Calculated properties

r²SCAN+D3(BJ) run on BiSbSTe₂ in Cm, uniaxial strain ε = +1% along [010] finished: longest Te–neighbour distance in the first coordination sphere = 3.188 Å, mean transverse normal strain = -0.320 %